Computed values

[r2SCAN with HSE06 band edges] Ca2PtSnO6 (No. 14): p-type Fermi-level pinning energy relative to the valence band maximum = 0.33 eV, n-type Fermi-level limit below the conduction band edge = 0.66 eV
[r2SCAN with HSE06 band edges] Ag2PSe3 (P212121): p-type Fermi-level pinning energy relative to the valence band maximum = -0.25 eV
[r2SCAN+rVV10 with HSE06 band edges] AgZnInSe3 (No. 8): p-type Fermi-level pinning energy relative to the valence band maximum = 0.10 eV, n-type Fermi-level limit below the conduction band edge = 0.01 eV
[r2SCAN with HSE06 band edges] LiCuO (No. 139) (remark: only lower bounds): p-type Fermi-level pinning energy relative to the valence band maximum = 0.08 eV, n-type Fermi-level limit below the conduction band edge = 0.42 eV
[r2SCAN with HSE06 band edges] Cu2CdGeSeS3 (Cm): p-type Fermi-level pinning energy relative to the valence band maximum = 0.22 eV, n-type Fermi-level limit below the conduction band edge = 0.48 eV
[r2SCAN+rVV10 with HSE06 band edges] ordered GeTe0.75Se0.25 (No. 160): p-type Fermi-level pinning energy relative to the valence band maximum = -0.31 eV, n-type Fermi-level limit below the conduction band edge = 0.71 eV
[r2SCAN with HSE06 band edges] Cu2ScInO4 (No. 164): p-type Fermi-level pinning energy relative to the valence band maximum = -0.26 eV, n-type Fermi-level limit below the conduction band edge = 0.38 eV